Calculated properties

According to DD-RSH-CAM, a substitutional nitrogen impurity at the oxygen site (N_O) in YCuOSe (P4/nmm) has a (0/1−) CTL above the VBM of 0.04 eV and a (0/1−) CTL below the CBM of 2.97 eV.

At the HSE06 level, the tantalum-aluminum pair (Ta_Hf–Al_Hf) in o-HfO2 (Pca21) shows a (2+/1+) CTL above the VBM of 0.37 eV, a (2+/1+) CTL below the CBM of 5.71 eV, a (1+/0) CTL above the VBM of 0.87 eV, a (1+/0) CTL below the CBM of 5.21 eV, a (0/1−) CTL above the VBM of 4.99 eV and a (0/1−) CTL below the CBM of 1.10 eV.

At the HSE06 level, a vacancy on the titanium site (V_Ti) in non-crystalline titanium-oxygen (33.3 at.% Ti and 66.7 at.% O) (mean over sites) (remark: this method failed its lab check; a learned potential made the glass) shows a (2−/3−) CTL above the VBM of 2.69 eV, a (2−/3−) CTL below the CBM of 1.55 eV, a (3−/4−) CTL above the VBM of 1.49 eV, a (3−/4−) CTL below the CBM of 2.75 eV, a (2−/4−) CTL above the VBM of 2.09 eV and a (2−/4−) CTL below the CBM of 2.15 eV.

At the r²SCAN level, Sc on Hf's site next to Y on Zr's site in HfZrO4 (Pc) (an ordered alloy) (remark: the host may rearrange around Sc_Hf–Y_Zr(+1)) shows a (1+/0) CTL above the VBM of 0.08 eV.

At the HSE06 level, the hydrogen-fluorine pair (H_i–F_O) in theta-Al2O3 shows a (2+/0) CTL above the VBM of 3.63 eV, a (2+/0) CTL below the CBM of 2.93 eV, a (0/2−) CTL above the VBM of 6.54 eV and a (0/2−) CTL below the CBM of 0.03 eV.

According to r2SCAN with HSE06 band edges, Mg on Na's site in Na5Hf2F13 (C2/m) (site 4i at 0.16 0 0.43) (remark: further charges may be stable) has a (1+/0) CTL above the VBM of 6.92 eV and a (1+/0) CTL below the CBM of 2.11 eV.

At the r2SCAN+rVV10 with HSE06 band edges level, Ti on Sn's site in ilmenite-type TiSnO3 (R-3) (remark: further charges may be stable) shows a (2+/1+) CTL above the VBM of 1.28 eV and a (2+/1+) CTL below the CBM of 0.61 eV.

At the HSE06 level, a vacancy on the tungsten sublattice (V_W) in W3MoSe8 (P-6m2) (site 1a at 0 0 0) shows a (0/1−) CTL above the VBM of 0.57 eV, a (0/1−) CTL below the CBM of 0.86 eV, a (1−/2−) CTL above the VBM of 1.06 eV and a (1−/2−) CTL below the CBM of 0.37 eV.